Simulation summary

BaNiAl4 [Pmma, #51] | DFT (r2SCAN) | real part of the relative permittivity at 633 nm 3.4 | ε_2 at 633 nm 21
CaBi2HfO6 [R3, #146], La_Ca defect | r2SCAN with HSE06 band edges | zero-phonon energy for hole capture at a centre of charge -1 2.97 eV | relaxation energy for hole capture in charge state -1 0.88 eV | mean energy of the phonons coupled to hole capture by a centre of charge -1 43 meV | lower-bound Huang-Rhys factor for capture of a hole by the defect with charge -1 20.7 | classical barrier ΔE_b for non-radiative hole capture in the -1 charge state 1.25 eV | emission peak energy for radiative hole capture in charge state -1 2.09 eV
CmPtAs [P-6m2, #187] | DFT (r2SCAN) | volume per atom 21 A^3/atom
Cs5NbS4F2 [Amm2, #38] | r2SCAN+rVV10 | energy above the convex hull 72 meV/atom | cohesion energy 3.98 eV per atom | ρ_calc 3.58 g/cm³